NiPd₂Cu in Fm-3m by r2SCAN → volume of the unit cell (Z = 4) 209.6 Å³, volume per atom 13.10 Å³
bcc tungsten by PBEsol → unit cell volume (2 atoms) 31.38 Å³, volume per atom 15.69 Å³
chromium vanadate in Cmmm by PBEsol → cell volume V (12 atoms) 113.8 Å³
rock-salt LaTe in Fm-3m by PBE+D3 → unit cell volume (Z = 4) 266.1 Å³
GeNb2O6 in C2/c by r²SCAN+rVV10 → cell volume (36 atoms) 450.4 Å³, volume per atom 12.51 Å³
tungsten mononitride in P6₃mc by PET-OMAD-S (machine-learned potential) → unit-cell volume 46.02 Å³, number of formula units Z 2, volume per atom 11.51 Å³
ThCr2Si2-type NdCo₂P₂ by PET-OMat-S (machine-learned potential) → cell volume V (10 atoms) 148.4 Å³
Sc2Te3 in P21/m by SevenNet-0 (machine-learned potential) → unit-cell volume 306.9 Å³, number of formula units Z 2
ordered La₂Ni₃AuSi₀.₅Ge₃.₅ in I-42m by r²SCAN+rVV10 → unit cell volume (40 atoms) 703.7 Å³
Zr₅Pb₃ in P6₃/mcm by r²SCAN+rVV10 → unit cell volume (16 atoms) 373.6 Å³
Ru₂ZrAl in P4/mmm by r2SCAN → conventional cell volume 61.12 Å³, number of formula units Z 1, volume per atom 15.28 Å³
Cu₅Al in F-43m by MS-B86bl → unit cell volume (24 atoms) 299.3 Å³
indium disilicate in P2₁/c by r²SCANh → cell volume V 259.2 Å³, number of formula units Z 2, volume per atom 11.78 Å³
Ga₅P₄As in R3m by PET-OMAD-S+D3(BJ) (machine-learned potential) → volume of the unit cell (hexagonal axes) 600.3 Å³, number of formula units Z 3
neon in Im-3m by PBEsol+D3(BJ) → unit cell volume (2 atoms) 43.88 Å³, volume per atom 21.94 Å³
germanium-IV by r2SCAN → volume of the conventional unit cell 338.2 Å³, number of atoms in the cell 16
NaAcAu₂P₂ in P-3m1 by r2SCAN → cell volume 133.3 Å³, number of atoms in the cell 6
RhPdO₂ delafossite by PBEsol → unit cell volume (hexagonal axes) 141.6 Å³, number of atoms in the cell 12
Bi₂Sb₆SeS₅Te₆ in Pm by PBE+D3(BJ) → unit-cell volume 561.6 Å³, number of formula units Z 1
silver nitrate in R3c by r2SCAN → unit cell volume (hexagonal axes, 30 atoms) 377.1 Å³
Cu2GaAlO4 in P-3m1 by MACE-MPA-0+D3(BJ) (machine-learned potential) → unit cell volume 84.70 Å³, number of formula units Z 1, volume per atom 10.59 Å³
NiCuAl₂ in P4/mmm by PBE → unit cell volume (4 atoms) 50.63 Å³
Ga₅NAs₄ in I-4m2 by MS-PBEl → conventional cell volume 409.4 Å³, number of atoms in the cell 20
Ca₃S₂Se in P-6m2 by PBEsol → volume of the unit cell (Z = 1) 140.8 Å³, volume per atom 23.47 Å³
monoclinic Nb₆C₅ by PET-OMAD-S (machine-learned potential) → volume of the conventional unit cell (22 atoms) 263.2 Å³
Ti₂N₂O in Cmc2₁ by MACE-MPA-0+D3(BJ) (machine-learned potential) → conventional cell volume (Z = 4) 319.8 Å³
lithium nickel phosphate in Pc by r²SCAN+U → volume of the conventional unit cell (Z = 2) 162.4 Å³
WC-type niobium nitride by PBEsol → conventional cell volume 21.31 Å³, number of formula units Z 1
Sn₂CuIn in P4/mmm by PBEsol → unit cell volume (Z = 1) 88.82 Å³, volume per atom 22.21 Å³
ZnSe in Fm-3m by LAK → unit cell volume (Z = 4) 158.5 Å³
Cu4MoO5 in P4/nmm by r2SCAN → unit cell volume (Z = 2) 271.0 Å³
Na₂SrGeS₄ in R3c by BEEF-vdW → unit cell volume (hexagonal axes) 3476 Å³, number of atoms in the cell 144